First-principles data

[r²SCAN] Cu2HgSiSe3S (Cm): lattice thermal conductivity in its best direction at 300 K by the Boltzmann equation in r2SCAN = 1.43 W/(m K)
[r2SCAN+rVV10] Ta3Te4Se2 (C2/m): states at Fermi level with spin-orbit coupling = 0.33 per eV per atom
[r2SCAN+rVV10] I4/mmm Bi2O2Te(112) on Cmce Ba2PdF6(111): work of separation = 0.66 J/m², shortest distance across = 2.25 Å, interface dipole = 2.00 eV
[r2SCAN+rVV10] SrCaPdAl (R3m, no. 160): reflectance (450 nm) = 61 %, reflectance (550 nm) = 61 %, reflectance (633 nm) = 71 %, reflectance (650 nm) = 71 %
[r²SCAN] B3 aluminum arsenide, Si–O defect pair (SiAl–OAs): lowest energy found relative to the nearest pair (charge +2, 4.71 Å apart) = -0.64 eV
[r²SCAN] TlTaWO6 (Ima2, no. 46): field gradient Vzz (W) = 32.6 ×10²¹ V/m², field gradient's asymmetry (W) = 0.07
[r²SCAN] Y5ZrN6 (C2/m): shear modulus = 138 GPa, Young's modulus = 331 GPa, Poisson ratio = 0.20, density = 6.09 g/cm³, hydrostatic bulk modulus = 185 GPa, universal anisotropy index = 0.00
[PBEsol] Ba2Li (I4/mcm) (remark: doubtful): resistivity from phonons at 300 K (in the basal plane) = 166.9 μΩ cm, resistivity from phonons at 300 K (along c) = 177.2 μΩ cm
[r²SCAN] Cr2Ir3B5 (Imm2, no. 44): states at the Fermi level = 0.31 per eV per atom
[r2SCAN+SOC] ordered Mg0.5Hg0.5Te (R3m, no. 160): valence split off energy = 0.73 eV, valence spin splitting = 1 meV, conduction spin splitting = 13 meV, conduction spin splitting coefficient α = 1.0 eV Å
[r²SCAN] CaCdF4 (P4/mmm, no. 123): shear modulus (Hill average) = 39.24 GPa, Young's modulus (Hill average) = 104.3 GPa, highest zone-centre vibration of the computed cell = 404.5 cm⁻¹, energy of mixing from CaF2 and CdF2 in the Fm-3m structure = 2.399 meV/atom, Poisson's ratio (Hill average) = 0.330, longitudinal speed of sound in a polycrystal = 5.704 km/s
[PET-OMat-S (machine-learned potential)] SrPtAl2 (R-3m, no. 166): formation energy = -0.73 eV per atom